{"compound": "hexagonal FePtNi", "space_group": "P-6m2", "method": "MACE-MPA-0 (machine-learned potential)", "unit-cell volume [Å³]": 39.30, "number of atoms in the cell": 3, "volume per atom [Å³]": 13.10}
{"compound": "tetragonal La₈RhPd₅", "space_group": "I-4", "method": "r2SCAN", "unit-cell volume [Å³]": 769.4, "number of atoms in the cell": 28}
{"compound": "SnSSe", "space_group": "P-3m1", "method": "PBE+D3(BJ)", "unit-cell volume [Å³]": 138.1, "number of atoms in the cell": 6, "volume per atom [Å³]": 23.01}
{"compound": "β-Nb₂N", "space_group": "P-31m", "method": "PBE", "unit-cell volume (9 atoms) [Å³]": 122.6}